Computed values

- Ti2NbTc (Fm-3m): r²SCAN cell volume 256.0 Å³, number of formula units Z 4
- ordered Hf₀.₅Zr₀.₅O₂ (Pc): SevenNet-l3i5 (machine-learned potential) volume of the conventional unit cell 143.6 Å³, number of atoms in the cell 12, volume per atom 11.97 Å³